With r²SCAN+D3(BJ)-ATM, we obtain for Li2 Nb1 O6 Sb1 in R-3, no. 148 a volume of the unit cell (hexagonal axes) of 311.9 Å³ and a number of atoms in the cell of 30.
With LDA, we obtain for La1 Se2 in C2/m, no. 12 a unit cell volume (12 atoms) of 333.3 Å³.
Calculations on Ge1 In1 O3 in P-31m, no. 162 with PBEsol yield a unit cell volume (Z = 2) of 146.4 Å³.
With r2SCAN, we obtain for Li4 O8 Ti3 in F222, no. 22 a unit cell volume (Z = 4) of 561.6 Å³.
With r2SCAN, we obtain for LaP5 in P21/m a conventional cell volume of 525.8 Å³ and a number of formula units Z of 4.
With r2SCAN, we obtain for Nb2V4BeAl in P4/mmm a unit cell volume (8 atoms) of 118.7 Å³.
Calculations on Ag1 Cu2 I4 in P-42m, no. 111 with PBEsol yield a volume of the conventional unit cell (7 atoms) of 215.2 Å³.
Calculations on TiVRu2 in Fm-3m with PET-OMAD-S (machine-learned potential) yield a unit cell volume (Z = 4) of 217.4 Å³.